Simulation summary

3R-copper(I) chromite / r2SCAN+U / shear modulus: 57 GPa / Young's modulus: 155 GPa
Sc4InGaN2 in P-6m2 / r2SCAN meta-GGA / shear modulus: 78.6 GPa / Young's modulus: 191 GPa / Poisson ratio (ν): 0.22 / density: 4.96 g/cm³ / bulk modulus (K): 113 GPa / universal elastic anisotropy (AU): 0.01
Sc4CoRu2Ga in R-3m / r2SCAN meta-GGA / shear modulus: 47.6 GPa / Young's modulus: 126 GPa / Poisson ratio (ν): 0.32 / density: 6.35 g/cm³ / bulk modulus (K): 120 GPa / universal elastic anisotropy (AU): 0.34
Ho3Rh3Ga8 in Immm / r2SCAN meta-GGA / shear modulus: 54.9 GPa / Young's modulus: 141 GPa / Poisson ratio (ν): 0.28 / density: 9.17 g/cm³ / bulk modulus (K): 107 GPa / universal elastic anisotropy (AU): 0.21
BaMg2Ge2 in I4/mmm / r2SCAN meta-GGA / shear modulus: 40.5 GPa / Young's modulus: 95.0 GPa / Poisson ratio (ν): 0.17 / density: 4.45 g/cm³ / bulk modulus (K): 48.0 GPa / universal elastic anisotropy (AU): 0.27
Ca6Zn5Ge in Cmmm / r2SCAN meta-GGA / shear modulus: 27.2 GPa / Young's modulus: 66.2 GPa / Poisson ratio (ν): 0.22 / density: 3.66 g/cm³ / bulk modulus (K): 39.0 GPa / universal elastic anisotropy (AU): 0.70
NiSnF4 in P-1 / r2SCAN+U / shear modulus: 32 GPa / Young's modulus: 74 GPa
YSc3O in P21/c / r2SCAN meta-GGA / shear modulus: 43.2 GPa / Young's modulus: 107 GPa / Poisson ratio (ν): 0.24 / density: 3.85 g/cm³ / bulk modulus (K): 67.7 GPa / universal elastic anisotropy (AU): 0.19
SrMgSn in Pnma / r2SCAN meta-GGA / shear modulus: 30 GPa / Young's modulus: 72 GPa
Sc2IrO6 in P321 / r2SCAN meta-GGA / shear modulus: 69 GPa / Young's modulus: 182 GPa
SrPt3Ga4 in P4/mmm / r2SCAN meta-GGA / shear modulus: 23.9 GPa / Young's modulus: 66.9 GPa / Poisson ratio (ν): 0.40 / density: 10.3 g/cm³ / bulk modulus (K): 109 GPa / universal elastic anisotropy (AU): 0.68
Sr2ZrRh4Sb3 in P-4m2 / r2SCAN meta-GGA / shear modulus: 35.8 GPa / Young's modulus: 96.8 GPa / Poisson ratio (ν): 0.35 / density: 7.92 g/cm³ / bulk modulus (K): 107 GPa / universal elastic anisotropy (AU): 0.24